When NiAs-type platinum monobismuthide (#194) is calculated with r2SCAN, the unit-cell volume (4 atoms) is 92.04 Å³ and the volume per atom is 23.01 Å³.
When IrRu<sub>2</sub>Si<sub>3</sub> (#123) is calculated with MACE-MPA-0 (machine-learned potential), the unit-cell volume is 76.68 Å³ and the number of formula units Z is 1.
We ran r2SCAN+U on Zn2V3O8 (R-3m) and found that its unit-cell volume (hexagonal axes, 39 atoms) is 423.1 Å³.
We ran HSE06 on Nb<sub>4</sub>Ti<sub>5</sub>Cu<sub>2</sub>O<sub>21</sub> (#5) and found that its unit-cell volume (Z = 2) is 807.7 Å³ and its volume per atom is 12.62 Å³.
When NiPtGeSi (#4) is calculated with PET-OMat-S (machine-learned potential), the unit-cell volume (8 atoms) is 115.3 Å³.
When InAu<sub>3</sub>Ba (#107) is calculated with PET-MAD-S 1.6 (machine-learned potential), the unit-cell volume (Z = 2) is 254.2 Å³ and the volume per atom is 25.42 Å³.
We ran LDA on Li<sub>4</sub>NaK<sub>3</sub>S<sub>4</sub> (#215) and found that its unit-cell volume (12 atoms) is 274.8 Å³ and its volume per atom is 22.90 Å³.
We ran r2SCAN on alpha-zirconium and found that its unit-cell volume (2 atoms) is 47.00 Å³.
We ran r2SCAN on Ca4Rh4SnSi2GeN4 (Pm) and found that its unit-cell volume is 266.2 Å³ and its number of atoms in the cell is 16.
We ran GAM on Cr3GaC2 (P63/mmc) and found that its unit-cell volume (12 atoms) is 127.2 Å³.
We ran PW91 on NbSiC<sub>2</sub> (#186) and found that its unit-cell volume is 99.43 Å³ and its number of atoms in the cell is 8.
When Ba3GeS5 (Pnma) is calculated with PBEsol, the unit-cell volume is 960.5 Å³ and the number of atoms in the cell is 36.
When wolframite InTaO4 (P2/c) is calculated with LDA, the unit-cell volume (Z = 2) is 140.8 Å³.
We ran r2SCAN on BiZnBa<sub>2</sub>Sb (#36) and found that its unit-cell volume is 752.7 Å³ and its number of atoms in the cell is 20.
We ran PET-OMAD-S (machine-learned potential) on ZnPb<sub>3</sub>Te<sub>4</sub> (#12) and found that its unit-cell volume (16 atoms) is 485.8 Å³.
We ran rVV10 on C<sub>14</sub>H<sub>18</sub>Ag<sub>2</sub>Cl<sub>4</sub>N<sub>2</sub> (#12) and found that its unit-cell volume is 887.5 Å³ and its number of formula units Z is 2.